AgGa2Y6 (Immm, orthorhombic)
functional: r²SCAN
absorption of a small sphere in water (400 to 700 nm): 24 μm²/μm³
absorption of a small sphere in water (700 to 1350 nm): 5.8 μm²/μm³

Ga3Ge2RuZr3 (P-62m, hexagonal)
functional: r²SCAN
absorption of a small sphere in water (400 to 700 nm): 9.6 μm²/μm³
absorption of a small sphere in water (700 to 1350 nm): 4.1 μm²/μm³

Al2BaRh (Cmcm, orthorhombic)
functional: r²SCAN
absorption of a small sphere in water (400 to 700 nm): 29 μm²/μm³
absorption of a small sphere in water (700 to 1350 nm): 6.9 μm²/μm³

ordered Hf0.5Zr0.5Pt2Zn (P4/mmm, tetragonal)
functional: r²SCAN
absorption of a small sphere in water (400 to 700 nm): 11 μm²/μm³
absorption of a small sphere in water (700 to 1350 nm): 4.0 μm²/μm³

Mg7Zn2In2 (C2/m)
functional: r²SCAN
absorption of a small sphere in water (400 to 700 nm): 5.6 μm²/μm³
absorption of a small sphere in water (700 to 1350 nm): 1.5 μm²/μm³

Mg2Au8Sn (Immm)
functional: r²SCAN
absorption of a small sphere in water (400 to 700 nm): 19 μm²/μm³
absorption of a small sphere in water (700 to 1350 nm): 3.1 μm²/μm³

Sr2PtGe2 (C2/m)
functional: r²SCAN
absorption of a small sphere in water (400 to 700 nm): 19 μm²/μm³
absorption of a small sphere in water (700 to 1350 nm): 8.6 μm²/μm³

YScPt4Al2 (P-6m2)
functional: r²SCAN
absorption of a small sphere in water (400 to 700 nm): 19 μm²/μm³
absorption of a small sphere in water (700 to 1350 nm): 6.1 μm²/μm³

Ca2IrPtZn (Imm2, orthorhombic)
functional: r²SCAN
absorption of a small sphere in water (400 to 700 nm): 17 μm²/μm³
absorption of a small sphere in water (700 to 1350 nm): 7.1 μm²/μm³

Ag5Al4 (P-1)
functional: r²SCAN
absorption of a small sphere in water (400 to 700 nm): 9.7 μm²/μm³
absorption of a small sphere in water (700 to 1350 nm): 3.3 μm²/μm³

Ir2SnTi (I4/mmm, tetragonal)
functional: r²SCAN
absorption of a small sphere in water (400 to 700 nm): 6.6 μm²/μm³
absorption of a small sphere in water (700 to 1350 nm): 3.3 μm²/μm³

Au4Ge3La2Zn (P-4m2, tetragonal)
functional: r²SCAN
absorption of a small sphere in water (400 to 700 nm): 16 μm²/μm³
absorption of a small sphere in water (700 to 1350 nm): 7.0 μm²/μm³

ordered Ta1.5Nb0.5Se (P4mm, tetragonal)
functional: r²SCAN+rVV10
absorption of a small sphere in water (400 to 700 nm): 15 μm²/μm³
absorption of a small sphere in water (700 to 1350 nm): 4.4 μm²/μm³

HfInScZn (P4mm, tetragonal)
functional: r²SCAN
absorption of a small sphere in water (400 to 700 nm): 16 μm²/μm³
absorption of a small sphere in water (700 to 1350 nm): 5.5 μm²/μm³

Ru2Sc2Ti (Cmmm, orthorhombic)
functional: r²SCAN
absorption of a small sphere in water (400 to 700 nm): 9.8 μm²/μm³
absorption of a small sphere in water (700 to 1350 nm): 4.8 μm²/μm³

BaPtAs (P213)
functional: r²SCAN+rVV10
absorption of a small sphere in water (400 to 700 nm): 14 μm²/μm³
absorption of a small sphere in water (700 to 1350 nm): 8.1 μm²/μm³

LaRu2 (P63/mmc, hexagonal)
functional: r²SCAN
absorption of a small sphere in water (400 to 700 nm): 10 μm²/μm³
absorption of a small sphere in water (700 to 1350 nm): 3.1 μm²/μm³

FeNiSi2Zr (I-4m2, tetragonal)
functional: r²SCAN
absorption of a small sphere in water (400 to 700 nm): 16 μm²/μm³
absorption of a small sphere in water (700 to 1350 nm): 6.5 μm²/μm³

Y2Ni4PdGa3 (P-4m2)
functional: r²SCAN
absorption of a small sphere in water (400 to 700 nm): 19 μm²/μm³
absorption of a small sphere in water (700 to 1350 nm): 5.4 μm²/μm³

SrRhPdSb2 (P4/nmm)
functional: r²SCAN
absorption of a small sphere in water (400 to 700 nm): 31 μm²/μm³
absorption of a small sphere in water (700 to 1350 nm): 7.0 μm²/μm³

CuIn2Mg2 (Ibam, orthorhombic)
functional: r²SCAN
absorption of a small sphere in water (400 to 700 nm): 7.4 μm²/μm³
absorption of a small sphere in water (700 to 1350 nm): 1.6 μm²/μm³

AgAl3Sc4 (P4/mmm, tetragonal)
functional: r²SCAN
absorption of a small sphere in water (400 to 700 nm): 17 μm²/μm³
absorption of a small sphere in water (700 to 1350 nm): 4.5 μm²/μm³

IrLa3Pt2Sn3 (P-62m, hexagonal)
functional: r²SCAN
absorption of a small sphere in water (400 to 700 nm): 12 μm²/μm³
absorption of a small sphere in water (700 to 1350 nm): 3.1 μm²/μm³

Cr3IrNb2 (P63/mmc, hexagonal)
functional: r²SCAN
absorption of a small sphere in water (400 to 700 nm): 9.3 μm²/μm³
absorption of a small sphere in water (700 to 1350 nm): 3.2 μm²/μm³

As2CoLaRh (P4/nmm, tetragonal)
functional: r²SCAN
absorption of a small sphere in water (400 to 700 nm): 17 μm²/μm³
absorption of a small sphere in water (700 to 1350 nm): 8.5 μm²/μm³

Ag2GaGeSe4 (I-4, tetragonal)
functional: r²SCAN+rVV10
absorption of a small sphere in water (400 to 700 nm): 7.8 μm²/μm³
absorption of a small sphere in water (700 to 1350 nm): 3.6 μm²/μm³

GePt3Sc4 (R-3m, rhombohedral)
functional: r²SCAN
absorption of a small sphere in water (400 to 700 nm): 21 μm²/μm³
absorption of a small sphere in water (700 to 1350 nm): 7.4 μm²/μm³

Nd2RhSi3 (P6/mmm, hexagonal)
functional: r²SCAN
absorption of a small sphere in water (400 to 700 nm): 15 μm²/μm³
absorption of a small sphere in water (700 to 1350 nm): 6.5 μm²/μm³

SrRuSn3 (I4mm)
functional: r²SCAN
absorption of a small sphere in water (400 to 700 nm): 19 μm²/μm³
absorption of a small sphere in water (700 to 1350 nm): 5.5 μm²/μm³

CSnY2 (R-3m, rhombohedral)
functional: r²SCAN
absorption of a small sphere in water (400 to 700 nm): 21 μm²/μm³
absorption of a small sphere in water (700 to 1350 nm): 6.0 μm²/μm³

Ba2Ag3AuGa4 (P-4m2)
functional: r²SCAN
absorption of a small sphere in water (400 to 700 nm): 28 μm²/μm³
absorption of a small sphere in water (700 to 1350 nm): 4.4 μm²/μm³

AcNRhSi (P4/nmm, tetragonal)
functional: r²SCAN
absorption of a small sphere in water (400 to 700 nm): 13 μm²/μm³
absorption of a small sphere in water (700 to 1350 nm): 14 μm²/μm³